Computed values

r2SCAN predicts that ScInO3 [P6_3/mmc] has a static ε_r of 15.3.
r²SCAN and HSE06 predicts that LiLa2OsO6 [P2_1/c] has a static ε_r of 22.9.
PBEsol predicts that Na2LaBiS4 [P2/m] has a static ε_r of 27.6.
PBEsol predicts that Ba2ZrSnO6 [P4/mmm] has a static ε_r of 34.1.
PBEsol predicts that ordered AlAs0.25Sb0.75 [Pmm2] (remark: doubtful) has a static ε_r of 13.1.
r2SCAN predicts that ordered FeSe1.5S0.5 [Pm] has a static ε_r of 22.7.
PBEsol gives La3YS6 [P3m1] a static ε_r of 19.5.
r²SCAN+D3(BJ)-ATM gives LuCuO2 [R-3m] a static ε_r of 10.4.